## TiCo6Al6 (Immm)
DFT (PBEsol) results
volume of the unit cell (Z = 2): 323.7 Å³

## HfCoSi2 (Cmcm)
PET-OMat-S (machine-learned potential) results
volume of the unit cell: 231.6 Å³
number of atoms in the cell: 16
volume per atom: 14.48 Å³

## Hf5C4S (R-3m)
HSE06 hybrid DFT results
volume of the unit cell (hexagonal axes): 405.1 Å³
number of formula units Z: 3

## MgZnHfTiN4 (P2/m)
HSE06 hybrid DFT results
volume of the unit cell: 83.65 Å³
number of formula units Z: 1

## TaSbS5 (I4mm)
MACE-MPA-0 (machine-learned potential) results
volume of the unit cell (14 atoms): 496.7 Å³
volume per atom: 35.48 Å³

## Ni2Ga2O5 (P63/mmc)
PBE+U results
volume of the unit cell: 200.0 Å³
number of atoms in the cell: 18

## Ti2VNi (P4/mmm)
DFT (PBEsol) results
volume of the unit cell (Z = 1): 55.02 Å³
volume per atom: 13.75 Å³

## TiWRu2 (Cmcm)
HISS results
volume of the unit cell: 229.4 Å³
number of formula units Z: 4

## LiCu2Al (Fm-3m)
PET-OMAD-S (machine-learned potential) results
volume of the unit cell (Z = 4): 196.7 Å³

## Nb2Cu (I4/mcm)
r2SCAN meta-GGA results
volume of the unit cell: 192.2 Å³
number of atoms in the cell: 12

## Pd2SbTe2 (P63/mmc)
r2SCAN+rVV10 results
volume of the unit cell: 229.6 Å³
number of atoms in the cell: 10

## silicon monoselenide (Cmc21)
optB86b-vdW results
volume of the unit cell: 194.4 Å³
number of formula units Z: 4